First-principles data

LDA predicts that Ag2AlInTe4 [I-4] has a bulk modulus K of 53 GPa.